Simulation summary

formula; symmetry; functional; remark; conventional cell volume (Z = 2) [Å³]
MnPt2; Immm; PBEsol; not the ground state; 85.80